Calculated properties

Cs3Na6SbAs2O12 (space group I222) was studied in SevenNet-0 (machine-learned potential), where its cell volume equals 866.4 Å³ and its number of formula units Z equals 2.

Nb3CoNi4Si4 (space group Pm) was studied in PET-OMat-S (machine-learned potential), where its cell volume (12 atoms) equals 156.9 Å³.

Mg2TaO3 (space group P-3m1) was studied in PBEsol, where its cell volume equals 58.02 Å³, its number of atoms in the cell equals 6 and its volume per atom equals 9.669 Å³.

Sn2Si5C4Ge3 (space group R3m) was studied in r²SCAN+rVV10, where its cell volume (hexagonal axes, 42 atoms) equals 694.1 Å³.

Within r2SCAN, SrMg2Al2N4 (space group P4/m) is found to have a cell volume of 221.4 Å³, a number of atoms in the cell of 18 and a volume per atom of 12.30 Å³.

ordered Sc0.25Ga0.25Al0.5N (space group Pm) was studied in PET-MAD-S 1.6 (machine-learned potential), where its cell volume equals 92.91 Å³ and its number of atoms in the cell equals 8.

Ti3GeO8 (space group Immm) was studied in PBE, where its cell volume equals 251.2 Å³ and its number of atoms in the cell equals 24.

CsAg2Bi (space group Pmmn) was studied in PET-MAD-S 1.6 (machine-learned potential), where its cell volume equals 278.6 Å³ and its number of formula units Z equals 2.

NaGaAs (space group C2/m) was studied in PET-OMat-S (machine-learned potential), where its cell volume (12 atoms) equals 288.3 Å³ and its volume per atom equals 24.02 Å³.

Within r²SCAN+rVV10, BaCu2SiSe4 (space group I222) is found to have a cell volume of 396.6 Å³ and a number of formula units Z of 2.

Sc2BiSbO8 (space group Immm) was studied in LDA, where its cell volume (Z = 2) equals 291.4 Å³ and its volume per atom equals 12.14 Å³.

WZr4TiN6 (space group P4mm) was studied in PET-OMat-S (machine-learned potential), where its cell volume equals 137.5 Å³, its number of formula units Z equals 1 and its volume per atom equals 11.46 Å³.

Within HSE06, NaCaSb (space group F-43m) is found to have a cell volume (Z = 4) of 401.1 Å³ and a volume per atom of 33.43 Å³.

Within HSE06, In2Zr2Se3S3 (space group Pm) is found to have a cell volume of 246.0 Å³ and a number of formula units Z of 1.

Within PBE, UPSe (space group P4/nmm) is found to have a cell volume (Z = 2) of 125.6 Å³.

Within PET-MAD-S 1.6 (machine-learned potential), MgCd2Te3 (space group C2) is found to have a cell volume (Z = 2) of 371.2 Å³.